{"compound": "cubic Lu4NO3", "space_group": "Pm-3m", "method": "HSE06", "volume of the conventional unit cell (Z = 1) [Å³]": 103.6}